Simulation summary

We ran r²SCAN on Gd5As2O10I in C2/m (for T = 300 K) and found that its median v_g of heat-carrying phonons along the κ_max direction is 1.9 km s⁻¹ and its median phonon lifetime (heat-carrying modes, κ_max direction) is 4.9 ps.

We ran r²SCAN on Sc6IrGa5 in Cmmm and found that its interband ε_2 at 3 eV is 15 and its interband ε_2 at 5 eV is 8.8.

When Y8SiBi5 in I-4 is calculated with r2SCAN+rVV10, the mean Y Bader volume is 18.5 Å³, the mean Si Bader volume is 36.8 Å³ and the mean Bi Bader volume is 42.5 Å³.

We ran r²SCAN on Sr3Pd7Cu2 in R-3m and found that its minimum palladium–copper bond distance d_min is 2.58 angstrom, its NN Pd–Pd separation is 2.75 angstrom, its minimum strontium–palladium bond distance d_min is 3.17 angstrom and its minimum strontium–copper bond distance d_min is 3.18 angstrom.

When Y3Sb2As in P-3m1 is calculated with r2SCAN+rVV10, the unscreened Drude ħω_p is 2.26 eV, the lowest plasmon energy ħω_pl is 15.47 eV, the solar absorptance at zero transmittance is 61 %, the visible light transmittance of a 10 nm film is 35 %, the width of the energy range where the principal components of Re ε differ in sign is 0.00 eV and the average interband contribution to Im(ε) in the 800–2500 nm range is 8.3.

We ran r2SCAN+rVV10 on ordered AlSb0.5P0.5 in I-42d and found that its elastic shear modulus is 40.7 GPa, its Young modulus is 103 GPa, its Poisson's ratio is 0.26, its volumetric mass density is 3.52 g cm⁻³, its hydrostatic bulk modulus is 72.5 GPa and its universal elastic anisotropy (A_U) is 0.50.

When ZnAl2SnN4 in I-42m is calculated with BEEF-vdW, the lowest ω_opt(Γ) (< 0 if imaginary) is 161.6 cm-1.

We ran r²SCAN on Nb2MoBe2C4 in R-3m and found that its formation enthalpy is -0.31 eV per atom.

When AgTaS2 in P63/mmc is calculated with HSE, the calculated bandgap energy is 0.00 eV.

When Cs2NaVO4 in P21/m is calculated with r²SCAN, the mean Cs Bader volume is 33.6 Å³, the mean Na Bader volume is 8.5 Å³, the mean V Bader volume is 7.5 Å³ and the mean O Bader volume is 17.9 Å³.

When LaPtAuCd2 in I4mm is calculated with r²SCAN, the calculated E_gap with SO coupling is 0.00 eV.

We ran r²SCAN on Sr2GdNbO6 in P21/c and found that its root-mean-square displacement of niobium atoms along a at 298 K is 0.059 angstrom, its b-axis RMS displacement of Nb at 298 K is 0.059 angstrom, its u_rms of Nb along c at 298 K is 0.059 angstrom, its root-mean-square displacement of oxygen atoms along a at 298 K is 0.092 angstrom, its b-axis RMS displacement of O at 298 K is 0.095 angstrom and its u_rms of O along c at 298 K is 0.095 angstrom.

We ran r2SCAN+rVV10 on Tl3Sm3NpS8 in R-3m (remark: 4f levels left out) and found that its energy above the hull (EAH) is 31 meV/atom, its volumetric mass density is 6.07 g cm⁻³, its non-4f contribution to the total magnetic moment is 0.00 μB per formula unit and its formation energy per atom including spin-orbit coupling is -1.686 eV per atom.

We ran r2SCAN+rVV10 shifted to the HSE06 gap on CsRuBr6 in F-43m and found that its long-wavelength refractive index is 2.52, its electronic contribution to the dielectric constant is 6.33, its n(589 nm) is 1.87, its lowest photon energy with direct absorption coefficient α_dir ≥ 1 μm⁻¹ is 1.25 eV, its calculated absorption edge offset above E_g is 0.30 eV and its lowest photon energy with direct absorption coefficient α_dir ≥ 10 μm⁻¹ is 1.48 eV.

When ZnHfN2 in I-42d is calculated with mTASK, the conduction-band effective mass is 0.62 m_e.

We ran r²SCAN on Fe2Co5Ni in I4/mmm and found that its iron 3d density of states at the Fermi energy per eV per iron atom is 0.28, its cobalt 3d density of states at the Fermi energy per eV per cobalt atom is 0.49 and its nickel 3d density of states at the Fermi energy per eV per nickel atom is 0.41.

We ran r2SCAN+U on CaNiGe2O6 in C2/c and found that its electron effective mass at 16° from the c axis is 0.38 m_e, its electron eff. mass (16° off the (100) normal) is 0.39 m_e and its electron effective mass along b is 0.41 m_e.

We ran r2SCAN+rVV10 on LaY4As5 in C2/m and found that its lanthanum 5d density of states at the Fermi energy per eV per lanthanum atom is 0.083, its lanthanum 4f density of states at the Fermi energy per eV per lanthanum atom is 0.021, its yttrium 4d density of states at the Fermi energy per eV per yttrium atom is 0.068, its arsenic 4s density of states at the Fermi energy per eV per arsenic atom is 0.00 and its arsenic 4p density of states at the Fermi energy per eV per arsenic atom is 0.067.

We ran r2SCAN+U on SrCr2(P2O7)2 in P-1 and found that its total magnetic moment per atom is 0.29 μ_B/atom.

We ran r2SCAN+U on C16H12N4O22Rb2U in P-1 and found that its hole mass 16° off [01−1] is 5.5 m_e and its hole mass 10° off [1−1−1] is 21 m_e.

When Rb3SrCa2Cl9 in P-3m1 is calculated with r2SCAN+rVV10, the energy above the hull (EAH) is 48 meV/atom, the atomization energy per atom is 3.99 eV per atom and the volumetric mass density is 2.58 g cm⁻³.

We ran r²SCAN on the (001) Hf2MnZn surface in P4/mmm (terminated by Zn over Hf) and found that its E_vac − E_F is 4.21 eV.

We ran r2SCAN with HSE06 band edges on a nitrogen dopant on a selenium site (N_Se) in chalcopyrite CGSe and found that its ε(0/-) − E_v is 0.05 eV and its E_c − ε(0/-) is 1.30 eV.

We ran r²SCAN on La3ScO6 in R-3 (for T = 600 K) and found that its third-order force as a percentage of the second-order force for classical thermal displacements is 20, its percent of heat-carrying phonon scattering due to four-phonon processes is 6 and its percentage of lattice thermal conductivity from wave-like tunnelling is 21.